formula; case; theory; remark; result
amorphous ZrO2; Gd on Zr's site; HSE06; "this method missed its lab check; a learned potential made the glass"; standard deviation of the vertical 0 → -1 trap level above the valence band edge, taken over sites 0.23 eV
amorphous SiO2; N on O's site; HSE06; "this method missed its lab check; a learned potential made the glass; HSE06 spreads holes too much in silica; often inside a band"; standard deviation of the vertical 0 → +1 trap level above the valence band edge, taken over sites 0.10 eV
amorphous Al0.5N0.5; As on the Al site (As_Al); HSE06; "this method missed its lab check in oxides; a learned potential made the glass; often inside a band"; standard deviation of the vertical +1 → +2 trap level above the valence band edge, taken over sites 0.29 eV
amorphous HfAl2O5; Cu on Hf's site; HSE06; "this method missed its lab check; a learned potential made the glass; often inside a band"; standard deviation of the vertical -2 → -3 trap level above the valence band edge, taken over sites 0.33 eV
amorphous As0.4Se0.6; electrons trapped by the film itself; HSE06; "this method missed its lab check; a learned potential made the glass"; standard deviation of the vertical -1 → -2 trap level above the valence band edge, taken over sites 0.19 eV
amorphous La0.1818Si0.1818O0.6364; interstitial C (C_i); HSE06; "this method missed its lab check; a learned potential made the glass"; "standard deviation of the vertical +3 → +4 trap level above the valence band edge, taken over sites 1.40 eV; standard deviation of the vertical +3 → +2 trap level above the valence band edge, taken over sites 0.98 eV; standard deviation of the vertical +2 → +1 trap level above the valence band edge, taken over sites 0.57 eV; standard deviation of the vertical +1 → +2 trap level above the valence band edge, taken over sites 0.70 eV; standard deviation of the vertical +1 → 0 trap level above the valence band edge, taken over sites 0.49 eV; standard deviation of the vertical 0 → +1 trap level above the valence band edge, taken over sites 1.04 eV"
amorphous Sc2O3; F on O's site; HSE06; "this method missed its lab check; a learned potential made the glass; only 2 of 6 sites gave a value"; standard deviation of the vertical 0 → +1 trap level above the valence band edge, taken over sites 0.70 eV
amorphous Sr0.2Ti0.2O0.6; Ga on the Ti site (Ga_Ti); HSE06; "this method missed its lab check; a learned potential made the glass"; standard deviation of the vertical 0 → -1 trap level above the valence band edge, taken over sites 0.22 eV
amorphous La0.2Al0.2O0.6; interstitial B (B_i); HSE06; "this method missed its lab check; a learned potential made the glass"; "standard deviation of the vertical +2 → +3 trap level above the valence band edge, taken over sites 0.19 eV; standard deviation of the vertical +1 → +2 trap level above the valence band edge, taken over sites 0.79 eV"
amorphous Si2N2O; S on O's site; HSE06; "this method missed its lab check in oxides; a learned potential made the glass; only 3 of 6 sites gave a value"; "standard deviation of the vertical +2 → +1 trap level above the valence band edge, taken over sites 0.61 eV; standard deviation of the vertical +1 → 0 trap level above the valence band edge, taken over sites 0.29 eV"
amorphous Hf0.1667Si0.1667O0.6667; Fe on the Hf site (Fe_Hf); HSE06; "this method missed its lab check; a learned potential made the glass; only 3 of 6 sites gave a value"; standard deviation of the vertical -1 → 0 trap level above the valence band edge, taken over sites 0.05 eV
amorphous Ga0.4O0.6; interstitial F (F_i); HSE06; "this method missed its lab check; a learned potential made the glass"; standard deviation of the vertical 0 → -1 trap level above the valence band edge, taken over sites 0.29 eV